## Ti6InSb2 (P-62m)
DFT (r2SCAN) results
volume: 18.9 Å³ per atom

## ReSi₁₂W₅ (No. 67)
DFT (r2SCAN) results
volume: 13.3 Å³ per atom